First-principles data

Task: estimate the DFT-LDA result for WNbCN (P4/mmm, #123).
Answer: volume of the conventional unit cell 41.06 Å³ and number of formula units Z 1

Task: estimate the DFT (PBEsol) result for Pb₂Sn₂Se₂TeS (Cm, #8).
Answer: cell volume V 444.1 Å³, number of formula units Z 2 and volume per atom 27.76 Å³

Q: What does DFT (PBEsol) give for Sc₂TiAlO₆ (P4/mmm, #123)?
A: The volume of the conventional unit cell is 102.1 Å³ and the number of formula units Z is 1.

Task: estimate the DFT (r2SCAN) result for ZnSnN2 (Pca21).
Answer: unit cell volume 217.7 Å³, number of atoms in the cell 16 and volume per atom 13.61 Å³

Q: What does r2SCAN0 give for Hf7MoO16 (P1)?
A: The unit cell volume (24 atoms) is 271.2 Å³.

Task: estimate the DFT (PBEsol) result for Ba₂Sn₃ (Immm, #71).
Answer: unit cell volume (10 atoms) 345.6 Å³

Task: estimate the HSE06+D3(BJ) result for PtTe₂ (P3̄m1, #164).
Answer: cell volume V 69.23 Å³, number of formula units Z 1 and volume per atom 23.08 Å³

Task: estimate the DFT (r2SCAN) result for TcSi23O48 (C2).
Answer: cell volume (144 atoms) 1849 Å³ and volume per atom 12.84 Å³